At the HSE06 level, the (100) surface of Pd3Ni (I4/mmm) (3.8 Å film) shows an E$_{vac}$ − E$_{F}$ of 4.6 eV.
According to r2SCAN, a (100) slab of Zr$_{2}$CoNiGeSb (No. 11) has an E$_{vac}$ − E$_{F}$ of 3.1 eV.
According to r2SCAN, a (100) slab of TlNi$_{4}$O$_{8}$ (No. 87) has an E$_{vac}$ − E$_{F}$ of 6.1 eV.
According to r2SCAN, a (01$\bar{1}$2) slab of ZnNi$_{4}$O$_{8}$ (No. 166) (top layer O, then Ni$_{2}$O$_{2}$) has an E$_{vac}$ − E$_{F}$ of 6.5 eV.
According to r2SCAN, the (111) surface of W3Mo (Fm-3m) (ending in W over W and W) has an E$_{vac}$ − E$_{F}$ of 4.2 eV.
At the r²SCAN+rVV10 level, the (10-11) surface of CaNi3 (R-3m) shows an E$_{vac}$ − E$_{F}$ of 3.0 eV.
According to r2SCAN, the (10-10) surface of HfPdAs (P-62m) (23.0 Å film) has an E$_{vac}$ − E$_{F}$ of 3.9 eV.
At the EV93 level, a (001) slab of Y$_{2}$Hf$_{2}$N$_{3}$ (No. 12) (16.4 Å thick film) shows an E$_{vac}$ − E$_{F}$ of 3.4 eV.
According to r2SCAN, a (210) slab of Y$_{2}$PdPb$_{6}$ (No. 225) has an E$_{vac}$ − E$_{F}$ of 3.9 eV.
At the r2SCAN level, a (311) slab of Sc$_{2}$FeRh (No. 225) shows an E$_{vac}$ − E$_{F}$ of 3.2 eV.
According to r2SCAN, the (103) surface of Sc3SiS2 (Immm) has an E$_{vac}$ − E$_{F}$ of 3.4 eV.
At the r2SCAN level, a (10$\bar{1}$1) slab of Hf$_{5}$NiSn$_{3}$ (No. 193) (top layer Hf$_{2}$Ni, then Sn) shows an E$_{vac}$ − E$_{F}$ of 3.7 eV.